Calculated properties

| compound | space group | method | result |
|---|---|---|---|
| Ni2CuIn | I4/mmm | SevenNet-0 (machine-learned potential) | Hill shear modulus 34.60 GPa; Hill-averaged Young's modulus 96.61 GPa; elastic modulus C11 190.7 GPa; elastic modulus C12 125.9 GPa; elastic modulus C13 147.2 GPa; elastic modulus C33 171.6 GPa |
| Zr3C2As2 | R-3m | r²SCAN | E_form -0.79 eV/atom |